According to PBEsol, Cd3MgS4 (P-43m) has a formation energy of -0.82 eV per atom. At the r2SCAN level, AlCuAgF6 (P-31c) shows a formation energy of -2.55 eV per atom.